vdW-DF-cx predicts that WMoS8 in P1 has a volume of the unit cell (30 atoms) of 675.3 Å³ and a volume per atom of 22.51 Å³.

PBEsol+D3(BJ) gives Se₆Sn₂Te in P-31m a volume of the unit cell (Z = 1) of 217.6 Å³.

r2SCAN+rVV10 gives AuITe₂ in Pmma a volume of the unit cell of 247.8 Å³, a number of formula units Z of 2 and a volume per atom of 30.97 Å³.

r2SCAN+rVV10 predicts that K₂PRb in Fm-3m has a volume of the unit cell (Z = 4) of 495.4 Å³.